{"formula": "monoclinic Mg2TeO5", "sg": "No. 15", "case": "for T = 600 K", "xc": "r2SCAN", "lattice thermal conductivity within one 100 nm grain (a) [W/(m K)]": 3.3, "lattice thermal conductivity within one 100 nm grain (b) [W/(m K)]": 3.5, "lattice thermal conductivity within one 100 nm grain (c) [W/(m K)]": 5.4}
{"formula": "amorphous BNH (atomic ratio B:N:H = 57:38:5, 3.420 g/cm3)", "xc": "r2SCAN+rVV10", "remark": "a learned potential made the glass; the glass is under strong stress; this method failed its lab check; its conductivities tend to be low", "Allen-Feldman thermal conductivity at 300 K [W/(m K)]": 2.45, "thermal diffusivity at 300 K [mm²/s]": 0.984}
{"formula": "(011)-oriented orthorhombic Nb2TaB4 surface", "sg": "No. 71", "case": "top layer a half-occupied layer of Ta, then Nb", "xc": "r2SCAN", "tensile surface stress averaged over directions [N/m]": 3.5}
{"formula": "Pd2AuIn", "sg": "P4/mmm", "case": "Cd substituting for Au, 1 in 8", "xc": "LDA", "density of states within about 0.4 eV of the Fermi level [states/eV per atom]": 0.230}
{"formula": "Li3HoSb2", "sg": "P-3m1", "case": "C on Sb's site, in the growth that favours it most", "xc": "r2SCAN with HSE06 band edges", "formation energy with Fermi level at valence band top (charge 0) [eV]": 1.77, "formation energy with Fermi level at valence band top (charge -1) [eV]": 1.77}
{"formula": "PtSe2", "case": "aluminum replacing platinum in a sheet, sublattice concentration 1/12", "xc": "r2SCAN", "work function [eV]": 6.0}
{"formula": "hexagonal Nb4MnS8", "sg": "No. 194", "xc": "r2SCAN", "bulk modulus [GPa]": 67}
{"formula": "(011)-oriented triclinic CrBaP2O7 surface", "sg": "No. 2", "case": "top layer O, then O and Ba", "xc": "r2SCAN+U", "moment within spheres of topmost atoms (Cr) [μB]": 3.02}
{"formula": "HoAl2Si2", "sg": "P-3m1", "case": "(0001) surface, slab: large", "xc": "RPBE", "adsorption energy of CH3 by RPBE [eV]": 0.15}
{"formula": "tetragonal AgMg2La3", "sg": "No. 123", "xc": "r2SCAN", "formation energy [eV/atom]": -0.2}
{"formula": "orthorhombic Mg2LaGeN", "sg": "No. 63", "xc": "r2SCAN", "wavelength (dip in reflectance) [nm]": 420, "reflectance (dip in reflectance) [%]": 39}
{"formula": "orthorhombic Pd2LaSrAs2", "sg": "No. 44", "xc": "PBEsol", "lattice constant a [Å]": 4.295, "lattice constant b [Å]": 16.64, "lattice constant c [Å]": 7.466, "density [g/cm³]": 7.333, "mean distance to the nearest neighbour [Å]": 2.722}
{"formula": "hexagonal AuSrSi", "sg": "No. 187", "case": "lead replacing silicon, sublattice concentration 1/8", "xc": "TM", "density of states within about 0.4 eV of the Fermi level [states/eV per atom]": 0.545}
{"formula": "MgCuZn11", "sg": "C2/m", "xc": "r2SCAN", "shear modulus [GPa]": 17.4, "Young's modulus [GPa]": 49.0, "Poisson ratio": 0.41, "density [g/cm³]": 7.02, "hydrostatic bulk modulus [GPa]": 86.8, "universal anisotropy index": 1.0}
{"formula": "rhombohedral VK2RbBr6", "sg": "No. 146", "xc": "r2SCAN + SOC", "orbital moments (spins along c, V) [μB]": 0.007, "orbital moments (spins along a, V) [μB]": -0.034}
{"formula": "Sr2MnOS3", "sg": "P1", "xc": "r2SCAN", "volume [Å³/atom]": 23}
{"formula": "LaCuGa3", "sg": "I-4m2", "xc": "r2SCAN", "field gradient Vzz (La) [×10²¹ V/m²]": 4.52, "field gradient's asymmetry (La)": 0.00, "quadrupole coupling size (La) [MHz]": 22.5, "highest NQR line (La) [MHz]": 4.83, "field gradient Vzz (Cu) [×10²¹ V/m²]": -3.00, "field gradient's asymmetry (Cu)": 0.00}
{"formula": "triclinic C13H16I2N4O", "sg": "No. 2", "xc": "r2SCAN+rVV10", "volume [Å³/atom]": 11}
{"formula": "orthorhombic Sn3Se", "sg": "No. 25", "xc": "HSE06", "calculated band gap [eV]": 0.0}
{"formula": "tetragonal NiCsO2", "sg": "No. 122", "xc": "the RPA on the spins' coupling (on r2SCAN+U's orbitals)", "lead of parallel spins by the RPA [meV per magnetic atom]": -290, "coupling across one anion by the RPA [meV]": -72.4}
{"formula": "rhombohedral Cs2ThB2O6", "sg": "No. 166", "xc": "r2SCAN", "mean Bader charge (Cs) [e]": 0.86, "mean Bader charge (Th) [e]": 2.84, "mean Bader charge (B) [e]": 2.40, "mean Bader charge (O) [e]": -1.56}
{"formula": "orthorhombic SnHgAg2Se2S2", "sg": "No. 42", "xc": "r2SCAN+rVV10", "colour CIELAB (L*)": 58, "colour CIELAB (a*)": -1, "colour CIELAB (b*)": 3, "colour CIELAB (C*)": 3}
{"formula": "monoclinic Al2O3", "sg": "No. 11", "xc": "r2SCAN + SOC", "valence spin splitting [meV]": 0.00, "valence spin splitting coefficient α [eV Å]": 0.00, "conduction spin splitting [meV]": 0.00, "conduction spin splitting coefficient α [eV Å]": 0.00}
{"formula": "tetragonal PtS", "sg": "No. 84", "case": "conduction-band electrons", "xc": "r2SCAN + SOC", "remark": "The undoped crystal's own electrons and holes change the coefficient by 10 μV/K or more up to 10¹⁹ per cm³ at 600 K and up to 10²⁰ at 900 K, and the second set's often at heavier doping and lower temperature too. Those values hang on the gap, and on giving electrons and holes the same relaxation time. r2SCAN usually makes a gap too narrow. HSE06 gives these bands a gap of 1.19 eV", "highest power factor over relaxation time (with a coefficient of at least 100 microvolt per K, 300 K) [×10¹⁰ W/(m K² s)]": 4.1, "highest power factor over relaxation time (with a coefficient of at least 100 microvolt per K, 600 K) [×10¹⁰ W/(m K² s)]": 16}
{"formula": "orthorhombic AlGaO3", "sg": "No. 33", "case": "vacant oxygen site, 4a site (0.15, 0.83, 0.82), most favorable growth conditions for the defect", "xc": "r2SCAN with HSE06 band edges", "remark": "further charges may be stable", "formation energy with Fermi level at valence band top (charge +2) [eV]": -4.39, "formation energy with Fermi level at valence band top (charge +1) [eV]": -0.32, "formation energy with Fermi level at valence band top (charge 0) [eV]": 3.88}
{"formula": "(001)-oriented tetragonal CeSbTe surface", "sg": "No. 129", "case": "9.0 Å thick", "xc": "PBEsol+SOC", "surface energy [J/m2]": 0.4}
{"formula": "Hf8Sn", "sg": "I4/mmm", "xc": "r2SCAN", "states at Fermi level with spin-orbit coupling [per eV per atom]": 1.02}
{"formula": "monoclinic AlBP2", "sg": "No. 8", "xc": "r2SCAN", "shear modulus (Hill average) [GPa]": 80.32, "Young's modulus (Hill average) [GPa]": 195.3, "highest zone-centre vibration of the computed cell [cm⁻¹]": 699.6, "energy of mixing from BP and AlP in the P63mc structure [meV/atom]": 274.9, "Poisson's ratio (Hill average)": 0.216, "Vickers hardness (empirical estimate) [GPa]": 12.13}
{"formula": "(010)-oriented monoclinic TlHClBr surface", "sg": "No. 8", "case": "15.0 Å thick", "xc": "HSE06", "calculated band gap [eV]": 4.4}
{"formula": "VW2B6", "sg": "R-3m", "xc": "r2SCAN", "volume [Å³/atom]": 9}
{"formula": "tetragonal AlNb4Sb2", "sg": "No. 140", "xc": "r2SCAN", "plasma frequency [eV]": 2.24, "rms Fermi velocity [×10⁵ m/s]": 3.56, "resistivity times mean free path [×10⁻¹⁶ Ω m²]": 39.1, "lowest plasma frequency [eV]": 1.32, "highest plasma frequency [eV]": 3.40, "resistivity times mean free path along best axis [×10⁻¹⁶ Ω m²]": 19.3}
{"formula": "monoclinic PaRbCl5", "sg": "No. 15", "xc": "r2SCAN+rVV10", "calculated least direct gap [eV]": 1.14, "calculated band gap with spin-orbit coupling [eV]": 0.89}